| Formula | Method | Undoped electrical conductivity over relaxation time at 900 K [×10¹⁸ per Ω m s] |
|---|---|---|
| kermesite (antimony oxysulfide) | HSE06 + spin-orbit coupling | 8.6e-05 |